Computed values

When BiBO3 [P21/c] is calculated with r2SCAN, the E<sub>ST</sub> (electron) is 0.74 eV, the electron polaron level depth (E<sub>CBM</sub> − ε<sub>pol</sub>) is 2.31 eV and the depth of the self-trapped electron level on Bi is 2.31 eV.